Computed values

When W3Rh5 [Amm2, no. 38] is calculated with optB88-vdW, the calculated band-gap energy is 0.00 eV.